crystal & symmetry & case & functional & remark & result & experiment \\
\hline
Ca3ScNi8 & R3m & - & r2SCAN & metallic, and in good metals electrons carry most of the heat & bulk modulus divided by modulus of rigidity 2.52; longitudinal speed of sound 5.34 km s⁻¹; transverse sound velocity 2.72 km s⁻¹; average acoustic velocity 3.05 km s⁻¹; Debye temperature (Θ_D) 371 K; theoretical minimum κ_L 1.0 W/m-K & - \\
C11H18O4 & P-1 & - & HSE06 & - & calculated bandgap energy 6.60 eV & - \\
SbAsO4 & P21/m & electrons & r2SCAN + SOC & - & thermoelectric power at 300 K and a carrier density of 1e+18 cm⁻³ -612 μV K⁻¹; thermoelectric power at 300 K and a carrier density of 1e+19 cm⁻³ -414 μV K⁻¹; thermoelectric power at 300 K and a carrier density of 1e+20 cm⁻³ -228 μV K⁻¹; thermoelectric power at 300 K and a carrier density of 1e+21 cm⁻³ -84 μV K⁻¹ & - \\
β-MgMoO4 & - & at T = 300 K & r2SCAN & - & cubic force at classical thermal amplitudes (% of harmonic) 14 & - \\
2H-MoS2 & P63/mmc & Li replacing Mo (Li(Mo)), site fraction 1/8 & MS-B86bl & doubtful: it includes the strain energy of another functional's geometry & substitution energy 4.65 eV & - \\
PtAg4 & R-3m & - & Meep, on r2SCAN & - & polarization extinction ratio (PER) of the wire grid at 193 nm 11.3 dB; WGP transmittance at 193 nm 23 % & - \\
CdPd2Cu & Fm-3m & - & LDA & - & atomic volume 14.3 Å³ per atom & - \\
Mn2Si2O7 & C2/m & - & r2SCAN+U & - & magnetization M 0.00 μ_B/atom & - \\
GaAlS2Se & Cm & - & r2SCAN+rVV10 & - & atomic volume 22.6 Å³ per atom & - \\
K2Ce2NpS6 & C2/m & - & r2SCAN+rVV10 & - & Np–S nearest-neighbor distance 2.71 Å; Ce–S nearest-neighbor distance 2.83 Å; K–S nearest-neighbor distance 3.21 Å & - \\
Sc4SbN3 & P63/mmc & at 600 K & r2SCAN & - & κ-weighted median phonon group velocity for transport along the most conductive direction 2.2 km s⁻¹; median lifetime of heat-carrying phonons along the direction of highest thermal conductivity 1.9 ps & - \\
Ir8Ni & I4/mmm & biaxial ε_∥ = -1%, (110) plane & SevenNet-l3i5 (machine-learned potential) & - & atomic volume 14.2 Å³ per atom & - \\
VRh3Pt12 & P4/mmm & - & r2SCAN & - & D(E_F) 1.36 per eV per atom & - \\
Bi2Te2S & R3m & - & r2SCAN+rVV10 and r2SCAN & signs depend on the cell's orientation & piezoelectric strain coefficient d15 -50.8 pC/N; piezoelectric strain coefficient d22 19.6 pC/N; piezoelectric strain coefficient d31 1.1 pC/N; piezoelectric strain coefficient d33 -21.9 pC/N & - \\
tetragonal SrCuO2 & - & Mo replacing Sr (Mo(Sr)), site fraction 1/8 & MGGAC & - & electronic density of states near the Fermi level (within about 0.4 eV) 0.155 states/eV per atom; electron spin polarization in an energy window around E_F 0.10 %; largest on-site spin moment 1.738 μB & - \\
VO2 & C2/m & - & r2SCAN+U & has imaginary modes; without LO-TO splitting & top zone-centre optical mode 834 1/cm & VO2 (low-temperature phase, P21/c): highest zone-centre phonon = 710 cm⁻¹ (infrared-active, E perpendicular to a_m, infrared spectroscopy) \\